At the r2SCAN+SOC level, the (110) surface of cubic Ca2Sn (Fm-3m) (10.6 Å film) (remark: doubtful: it includes the strain energy of another functional's geometry) shows an E_surf of 0.68 J m⁻².
At the r2SCAN meta-GGA level, the (10-10) surface of CoBe2 (P-62m) (no spin) shows an E_surf of 2.70 J m⁻².
According to DFT (PBEsol), the (001) surface plane of YHf3N5 (Cmcm) has an E_surf of 1.74 J m⁻².
According to r2SCAN meta-GGA, the (120) surface plane of BaTa2O6 (Pbam) has an E_surf of 0.98 J m⁻².
According to r2SCAN+rVV10, the (001) surface plane of Bi23MoSbAs7Te24 (Cm) has an E_surf of 0.29 J m⁻².
At the r2SCAN meta-GGA level, the (001) surface plane of PbVO3 (P4mm) (remark: may be polar) shows an E_surf of 0.66 J m⁻².
According to r2SCAN meta-GGA, the (0001) surface plane of YFe3Si2 (P63/mmc) has an E_surf of 1.80 J m⁻².
At the r2SCAN meta-GGA level, the (310) surface plane of Sr2Cu2S3 (C2/m) (top layer Cu, then Sr) shows an E_surf of 0.35 J m⁻².
At the r2SCAN+rVV10 level, the (110) surface of NbS2Cl2 (C2/m) (ending in Cl over S) shows an E_surf of 0.34 J m⁻².
At the r2SCAN+rVV10 level, the (101) surface plane of C3F4 (Pbcn) shows an E_surf of 0.15 J m⁻².
According to r2SCAN meta-GGA, the (001) surface plane of Y2Cu2O5 (Pna21) has an E_surf of 1.07 J m⁻².
At the r2SCAN meta-GGA level, the (001) surface plane of chalcopyrite ZnSnAs2 shows an E_surf of 0.74 J m⁻².
According to r2SCAN meta-GGA, the (110) surface plane of YMn4Si2 (Cmmm) (d_slab = 14.7 Å) has an E_surf of 2.62 J m⁻².
At the r2SCAN meta-GGA level, the (011) surface plane of Hf5As4 (Cmce) shows an E_surf of 1.31 J m⁻².
According to r2SCAN meta-GGA, the (11-1) surface plane of LiSrLa3ZnSb2O12 (Pc) has an E_surf of 1.05 J m⁻².
According to r2SCAN meta-GGA, the (10-10) surface plane of SrTa4O11 (P6322) (top layer 2 O, then 2 O and 2 Ta) has an E_surf of 1.33 J m⁻².